Calculated properties

[HSE06 hybrid DFT] Cl₆HfSn in P3̄1c: computed band gap = 4.2 eV
[r2SCAN+rVV10] ordered Rb₀.₅Na₀.₅TlBr₄ in I4̄: mean Bader charge (Rb) = 0.84 e, mean Bader charge (Na) = 0.90 e, mean Bader charge (Tl) = 1.12 e, mean Bader charge (Br) = -0.50 e
[r2SCAN meta-GGA] amorphous Si4O5N2, interstitial Li, mean over sites (remark: the same calculation in HSE06 failed its lab check in oxides; a learned potential made the glass): transition level above valence band (+1/0) = 3.24 eV
[HSE06 hybrid DFT] double perovskite Ba₂O₆SbY in Fm3̄m: computed least direct gap = 5.73 eV, computed band gap with spin-orbit coupling = 5.72 eV, computed least direct gap with spin-orbit coupling = 5.72 eV
[r2SCAN+U] MgNi₂O₆Te in P2₁/c (remark: without LO-TO splitting): highest zone-center phonon frequency = 761 cm⁻¹
[r2SCAN meta-GGA] As₂BaGa₂O₇ in Pnma: volume = 17 Å³ per atom
[r2SCAN with hybrid band edges] Sc₀.₇Zr₀.₃O₁.₆₅/4H-SiC (remark: a learned potential made the glass; this method failed a lab check: barrier for electrons): electron barrier = 0.456 eV
[r2SCAN shifted to the HSE06 gap] F₇YZr in P2₁: refractive index at 589 nm (at 3° from a) = 1.47, refractive index at 589 nm (along b) = 1.48, refractive index at 589 nm (nearly perpendicular to the ab plane) = 1.49
[HSE06 hybrid DFT] AuBaGaLa in F4̄3m: density of states within about 0.2 eV of the Fermi level = 0.649 states/eV per atom, mean Fermi velocity = 5.428 10⁵ m/s, shear modulus (Hill average) = 19.13 GPa, Young's modulus (Hill average) = 50.03 GPa, elastic constant C11 = 66.40 GPa, elastic constant C12 = 31.82 GPa
[r2SCAN meta-GGA] amorphous Fe₇₀Co₁₇Hf₅B₈ alloy (at.%) (remark: a learned potential made the glass): density = 8.31 g/cm³
[HSE06 hybrid DFT] cubic SeZn, N-In pair (N_Se–In_Zn) (remark: shallow levels aren't counted): only stable charge = 0 e
[r2SCAN meta-GGA] Ga₃Ir₂La₂ in C2/m: unscreened plasma energy of free electrons = 4.07 eV, least unscreened plasma energy over polarisations = 3.18 eV, lowest plasmon = 13.51 eV, plasmonic quality −ε1/ε2 at 633 nm = 0.01, sunlight absorbed by an opaque piece = 45 %, daylight through a 10 nm film = 30 %
[r2SCAN meta-GGA] Y5Al in P4/mmm, (100) surface, ending in 3 Y over Y2Al: work function = 3.1 eV
[r2SCAN meta-GGA] Ba₂CuPd in P2₁/m: unscreened plasma energy of free electrons = 3.45 eV, least unscreened plasma energy over polarisations = 2.86 eV, lowest plasmon = 6.02 eV, plasmonic quality −ε1/ε2 at 633 nm = 0.09, sunlight absorbed by an opaque piece = 52 %, daylight through a 10 nm film = 42 %
[r2SCAN meta-GGA] La3Mg4Ni4 in Immm: field gradient Vzz (Mg) = 0.83 ×10²¹ V/m², field gradient's asymmetry (Mg) = 0.84, quadrupole coupling size (Mg) = 3.99 MHz, highest NQR line (Mg) = 1.08 MHz
[r2SCAN meta-GGA] half-Heusler ZrNiSn in F-43m: lattice thermal conductivity in its best direction at 300 K by the Boltzmann equation in r2SCAN = 17.87 W/(m K), rise in the lattice thermal conductivity in r2SCAN at 300 K with one isotope of each element = 11.54 %